1. rubidium lead bromide Rb5Pb3Br12 [P-62m]: r2SCAN+rVV10 convex hull distance ΔE_hull 25 meV/atom, E_coh per atom 3.04 eV per atom, density of states at the Fermi energy 0.41 per eV per atom, bare Sommerfeld coefficient 19.4 mJ/(mol K²), ρ_calc 4.52 g/cm³, formation energy with SOC -1.432 eV per atom
2. Ca-In compound Ca4In3 [R-3m]: r2SCAN meta-GGA convex hull distance ΔE_hull 59 meV/atom, E_coh per atom 2.69 eV per atom, density of states at the Fermi energy 0.45 per eV per atom, bare Sommerfeld coefficient 7.42 mJ/(mol K²), ρ_calc 3.76 g/cm³
3. Pd8Si2S [C2/m]: r2SCAN meta-GGA convex hull distance ΔE_hull 53 meV/atom, E_coh per atom 4.58 eV per atom, density of states at the Fermi energy 0.35 per eV per atom, bare Sommerfeld coefficient 9.1 mJ/(mol K²), ρ_calc 9.70 g/cm³
4. CeCoCd [Cmcm]: r2SCAN meta-GGA convex hull distance ΔE_hull 72 meV/atom, E_coh per atom 3.43 eV per atom, density of states at the Fermi energy 0.60 per eV per atom, bare Sommerfeld coefficient 4.26 mJ/(mol K²), ρ_calc 8.69 g/cm³
5. Pd-Zn compound Pd3Zn4 [R-3m]: r2SCAN meta-GGA convex hull distance ΔE_hull 88 meV/atom, E_coh per atom 3.04 eV per atom, density of states at the Fermi energy 0.39 per eV per atom, bare Sommerfeld coefficient 6.37 mJ/(mol K²), ρ_calc 9.08 g/cm³
6. Sc4SnGeN [Cmcm]: r2SCAN meta-GGA convex hull distance ΔE_hull 51 meV/atom, E_coh per atom 5.17 eV per atom, density of states at the Fermi energy 0.71 per eV per atom, bare Sommerfeld coefficient 11.62 mJ/(mol K²), ρ_calc 4.72 g/cm³, formation energy with SOC -1.169 eV per atom
7. Hf-Ta-Co compound HfTaCo [Ima2]: r2SCAN meta-GGA convex hull distance ΔE_hull 134 meV/atom, E_coh per atom 6.49 eV per atom, density of states at the Fermi energy 0.92 per eV per atom, bare Sommerfeld coefficient 6.48 mJ/(mol K²), ρ_calc 14.18 g/cm³, formation energy with SOC -0.157 eV per atom
8. titanium silver boride TiAgB [R3m]: r2SCAN meta-GGA convex hull distance ΔE_hull 81 meV/atom, E_coh per atom 5.10 eV per atom, density of states at the Fermi energy 0.45 per eV per atom, bare Sommerfeld coefficient 3.15 mJ/(mol K²), ρ_calc 7.02 g/cm³
9. Nb-Mo compound NbMo3 [Fm-3m]: r2SCAN meta-GGA convex hull distance ΔE_hull 0.0 meV/atom, E_coh per atom 5.92 eV per atom, density of states at the Fermi energy 0.53 per eV per atom, bare Sommerfeld coefficient 4.96 mJ/(mol K²), ρ_calc 9.80 g/cm³
10. Ba-Zn-In compound Ba2Zn3In5 [P-4m2]: r2SCAN meta-GGA convex hull distance ΔE_hull 56 meV/atom, E_coh per atom 2.45 eV per atom, density of states at the Fermi energy 0.39 per eV per atom, bare Sommerfeld coefficient 9.1 mJ/(mol K²), ρ_calc 6.50 g/cm³
11. SbAs3 [R3m]: r2SCAN+rVV10 convex hull distance ΔE_hull 24 meV/atom, E_coh per atom 2.98 eV per atom, density of states at the Fermi energy 0.09 per eV per atom, bare Sommerfeld coefficient 0.84 mJ/(mol K²), ρ_calc 6.03 g/cm³, formation energy with SOC 0.019 eV per atom
12. Th-Ru-In compound ThRuIn [C2/m]: r2SCAN meta-GGA convex hull distance ΔE_hull 0.0 meV/atom, E_coh per atom 5.46 eV per atom, density of states at the Fermi energy 0.44 per eV per atom, bare Sommerfeld coefficient 3.09 mJ/(mol K²), ρ_calc 10.67 g/cm³, formation energy with SOC -0.578 eV per atom
13. MgGeP [P-3m1]: r2SCAN meta-GGA convex hull distance ΔE_hull 109 meV/atom, E_coh per atom 3.36 eV per atom, density of states at the Fermi energy 0.06 per eV per atom, bare Sommerfeld coefficient 0.39 mJ/(mol K²), ρ_calc 3.14 g/cm³
14. Fe-Ni-Zn compound FeNi12Zn3 [P4/mmm]: r2SCAN meta-GGA convex hull distance ΔE_hull 14 meV/atom, E_coh per atom 4.17 eV per atom, density of states at the Fermi energy 0.64 per eV per atom, bare Sommerfeld coefficient 24.3 mJ/(mol K²), ρ_calc 9.05 g/cm³
15. Ba-Zn-Sn compound BaZn2Sn2 [P4/nmm]: r2SCAN meta-GGA convex hull distance ΔE_hull 0.0 meV/atom, E_coh per atom 2.77 eV per atom, density of states at the Fermi energy 0.25 per eV per atom, bare Sommerfeld coefficient 2.95 mJ/(mol K²), ρ_calc 6.56 g/cm³, formation energy with SOC -0.468 eV per atom [observed: density 6.63 g/cm³ (CaBe2Ge2 type, measured density)]
16. Y-Cu-In compound Y2Cu2In3 [C2/m]: r2SCAN meta-GGA convex hull distance ΔE_hull 64 meV/atom, E_coh per atom 3.74 eV per atom, density of states at the Fermi energy 0.35 per eV per atom, bare Sommerfeld coefficient 5.88 mJ/(mol K²), ρ_calc 7.21 g/cm³